Calculated properties

lithium calcium vanadium oxide (LiCaVO4) (space group Cmcm) | DFT-r2SCAN | total magnetic moment 0.00 μB per formula unit
CoLi2P4O12 (space group P2/c) | DFT-HSE06 | net magnetic moment 0.00 μB/formula unit
copper iron bromide (CuFeBr4) (space group Cmmm) | DFT-PBEsol (remark: another spin order may be lower) | total spin moment 4.34 μB/formula unit
lithium strontium magnesium arsenide (LiSr2Mg2As3) (space group P63/mmc) | r²SCAN+rVV10 | magnetic moment 0.00 μB per formula unit